Computed values

[DFT-PBEsol] Al2SSe2 (space group I41md): unit cell volume = 537.0 Å³, number of atoms in the cell = 20
[DFT-PBEsol] CsCl-type YAl: unit cell volume (2 atoms) = 45.29 Å³, volume per atom = 22.65 Å³